* Hf15IO32 (P1, no. 1): r2SCAN total spin moment 0.00 μB per formula unit